| Crystal | Space group | Functional | Result |
|---|---|---|---|
| orthorhombic Cu1 In1 S1 Te1 | I2_12_12_1 | N12 | volume of the unit cell 401.1 Å³; number of atoms in the cell 16 |
| Fe3MnB2 | Fmm2 | PET-OMat-S (machine-learned potential) | volume of the unit cell 216.5 Å³; number of formula units Z 4 |
| orthorhombic Co1 N1 Zr3 | Cmcm | r²SCAN | volume of the unit cell 323.6 Å³; number of atoms in the cell 20; volume per atom 16.18 Å³ |
| monoclinic Br1 H1 Hf1 Te1 | Cm | r²SCAN+rVV10 | volume of the unit cell 166.4 Å³; number of formula units Z 2 |
| triclinic N1 O7 Sb1 Te1 | P1 | r²SCAN+D4 | volume of the unit cell 139.6 Å³; number of atoms in the cell 10; volume per atom 13.96 Å³ |
| monoclinic Br5 Sb1 Sr4 | C2/m | r²SCAN | volume of the unit cell (Z = 2) 773.2 Å³ |
| monoclinic sodium nickel oxide (NaNiO2) | P2_1/c | HSE12s | volume of the unit cell (8 atoms) 76.81 Å³ |
| β-gallium(II) sulfide | P6_3/mmc | r²SCAN+rVV10 | volume of the unit cell 172.7 Å³; number of formula units Z 4 |
| orthorhombic Ag1 Au1 Pd2 | Pmm2 | EAM (force field) | volume of the unit cell (Z = 1) 63.19 Å³ |
| monoclinic Gd1 I6 K1 Na2 | C2 | r²SCAN+rVV10 | volume of the unit cell 839.8 Å³; number of atoms in the cell 20; volume per atom 41.99 Å³ |
| Cu2Al3 | I4/mmm | HSE06 | volume of the unit cell 142.1 Å³; number of formula units Z 2; volume per atom 14.21 Å³ |
| orthorhombic Al1 S1 Se1 Sn1 | Ima2 | AM05 | volume of the unit cell 392.9 Å³; number of atoms in the cell 16 |
| orthorhombic Hf1 Ir1 Sc2 | Cmcm | r²SCAN | volume of the unit cell 335.4 Å³; number of atoms in the cell 16 |
| tetragonal Ga3 N1 P2 | I-4m2 | r²SCAN | volume of the unit cell 203.4 Å³; number of formula units Z 2 |
| triclinic ordered ZnSnP0.5Sb0.5Bi | P1 | PBEsol | volume of the unit cell (8 atoms) 239.3 Å³; volume per atom 29.91 Å³ |
| MoMnSb2 | Pmc21 | r²SCAN+rVV10 | volume of the unit cell 157.3 Å³; number of atoms in the cell 8 |